r2SCAN+D3(BJ) predicts that LiBGeSe4 (I-4) has a volume of 22.1 Å³/atom.
DFT-PBE gives tetragonal ZnNiLi4Si2 (P-4m2) a volume of 12.6 Å³/atom.